Calculated properties

r2SCAN gives CaYMn4Ge4 (P4/mmm) a density of 5.74 g/cm³, an energy above competing phases of -1 meV/atom, a cohesive energy of 4.01 eV/atom and a states at Fermi level of 0.28 per eV per atom.
r2SCAN predicts that WNiSi (Cmcm, no. 63) has a density of 12.36 g/cm³, an energy above competing phases of -74 meV/atom, a cohesive energy of 6.18 eV/atom and a states at Fermi level of 0.42 per eV per atom.
PBE predicts that K2AgBi (Cmcm) has a density of 4.43 g/cm³, an energy above competing phases of -29 meV/atom and a cohesive energy of 2.05 eV/atom.
PBE gives cubic potassium hexachlororhenate(IV) a density of 3.11 g/cm³, an energy above competing phases of -65 meV/atom and a cohesive energy of 3.35 eV/atom. As measured, K2ReCl6 (Fm-3m) has a density of 3.34 g/cm³.
r²SCAN+U predicts that GaAsO$_{4}$ (gallium orthoarsenate) (C2/m, no. 12) has a density of 5.19 g/cm³. As measured, GaAsO4 (hexagonal, P3121) has a density of 4.2 g/cm³ (calculated from X-ray cell).
r2SCAN predicts that BeSb$_{2}$ (I4$_{1}$/amd, no. 141) has a density of 5.35 g/cm³, an energy above competing phases of -5 meV/atom, a cohesive energy of 2.97 eV/atom and a states at Fermi level of 0.02 per eV per atom.
r2SCAN predicts that MgV$_{3}$(BO$_{3}$)$_{2}$(CO$_{3}$)$_{2}$ (P-1, no. 2) has a density of 3.75 g/cm³, a cohesive energy of 6.20 eV/atom and a states at Fermi level of 0.10 per eV per atom.
rev-vdW-DF2 predicts that AuTa2S6 (C2/m) has a density of 7.01 g/cm³, an energy above competing phases of 26 meV/atom and a states at Fermi level of 0.26 per eV per atom.
r²SCAN+rVV10 gives LaZnNS (Cmc2$_{1}$, no. 36) a density of 6.00 g/cm³ and a cohesive energy of 4.88 eV/atom.
r2SCAN predicts that LiPd$_{2}$Cu (P4/mmm, no. 123) has a density of 8.99 g/cm³, a cohesive energy of 3.72 eV/atom and a states at Fermi level of 0.278 per eV per atom.
r²SCAN+rVV10 gives BaAg$_{4}$Sn$_{2}$Sb$_{2}$ (I4/mmm, no. 139) a density of 7.87 g/cm³, an energy above competing phases of 90 meV/atom, a cohesive energy of 3.28 eV/atom and a states at Fermi level of 0.41 per eV per atom.
r²SCAN+rVV10 predicts that HgTe (mercuric telluride) (Pnma, no. 62) has a density of 8.41 g/cm³ and a cohesive energy of 1.71 eV/atom. Experimentally, HgTe (F-43m) has a cohesive energy of 1.6 eV per atom (298 K). Experimentally, HgTe (cubic, F-43m) has a density of 8.09 g/cm³.